MACE-MPA-0 (machine-learned potential) gives Ni2InSn (Cmcm) a conventional cell volume of 255.2 Å³ and a number of formula units Z of 4.
HSE12s predicts that rhombohedral C2GeSi7 (R3m) has a volume of the unit cell (hexagonal axes) of 486.5 Å³, a number of formula units Z of 3 and a volume per atom of 16.22 Å³.
r2SCAN+rVV10 gives orthorhombic La3SbSe2 (Immm) a unit cell volume (12 atoms) of 364.2 Å³.
DFT (PBEsol) predicts that Cs2ReF6 (P-3m1) has a unit cell volume (Z = 1) of 167.6 Å³ and a volume per atom of 18.62 Å³.
DFT (PBEsol) gives Ti4PdPt3Sn4 (P-43m) a unit cell volume of 232.5 Å³ and a number of formula units Z of 1.
PBE+D3 gives trigonal AsBa3O14PTeZn3 (P3) a conventional cell volume of 354.4 Å³ and a number of atoms in the cell of 23.
SG4 gives Cd3Hg3Se2Te4 (C222) a cell volume V (Z = 2) of 777.7 Å³.
DFT (PBE) gives monoclinic NbO5Ta (P2_1/m) a unit cell volume of 197.6 Å³, a number of formula units Z of 2 and a volume per atom of 14.12 Å³.
DFT (PBEsol) predicts that ZnTe (P63mc) has a conventional cell volume of 443.7 Å³ and a number of formula units Z of 8.
r2SCAN meta-GGA gives orthorhombic Ba3O9SnZr2 (Cmmm) a unit cell volume (Z = 2) of 438.2 Å³.
SevenNet-0 (machine-learned potential) gives triclinic Au2BaO3SeSn (P1) a unit cell volume (8 atoms) of 177.2 Å³.
DFT (PBE) gives C40 NbSi2 (P6_222) a cell volume of 132.7 Å³ and a number of atoms in the cell of 9.
r2SCAN+U predicts that monoclinic Ag3AuCu8O6 (C2/m) has a conventional cell volume of 523.4 Å³, a number of formula units Z of 2 and a volume per atom of 14.54 Å³.
r2SCAN meta-GGA gives hexagonal AsFeNi (P-62m) (remark: not the ground state) a unit cell volume (9 atoms) of 115.9 Å³.
MACE-MPA-0 (machine-learned potential) gives orthorhombic As4Be2SbTa (Pmm2) a unit-cell volume of 178.1 Å³ and a number of atoms in the cell of 8.
r2SCAN+D3(BJ) predicts that monoclinic AlCl6In (C2) has a volume of the conventional unit cell of 391.3 Å³, a number of formula units Z of 2 and a volume per atom of 24.46 Å³.
r2SCAN meta-GGA gives cubic NSiY3 (Pm-3m) a volume of the conventional unit cell (Z = 1) of 103.3 Å³.
r2SCAN meta-GGA gives orthorhombic BaHgSe2 (Cmc2_1) a unit cell volume (Z = 4) of 522.9 Å³ and a volume per atom of 32.68 Å³.
HSE06 hybrid DFT predicts that triclinic Al2As2B2NP (P1) has a unit cell volume of 113.1 Å³ and a number of formula units Z of 1.
DFT (PBEsol) gives orthorhombic N2NbTa (Imm2) a cell volume (8 atoms) of 85.01 Å³.
GFN1-xTB (tight binding) predicts that hexagonal AlP (P-6m2) has a unit-cell volume (2 atoms) of 36.35 Å³ and a volume per atom of 18.17 Å³.
r2SCAN+D3(BJ)-ATM gives elpasolite AlH6K2Li a unit cell volume (Z = 4) of 459.5 Å³.
DFT-LDA gives monoclinic AsGe2Mg2P3 (C2) a unit cell volume of 360.5 Å³ and a number of formula units Z of 2.
vdW-DF-cx predicts that monoclinic MgTe (Cm) has a volume of the conventional unit cell (12 atoms) of 412.7 Å³.